[r2SCAN+rVV10] dolomite-type BaTi(BO3)2: interfacial adhesion work W_adh with Ag(111) at the r²SCAN+rVV10 level = 0.55 J m-2, excess energy per unit area of the interface with silver (111) at the r²SCAN+rVV10 level = 1.42 J m-2, wetting ratio with the silver (111) surface calculated using r2SCAN with the rVV10 van der Waals correction = 0.23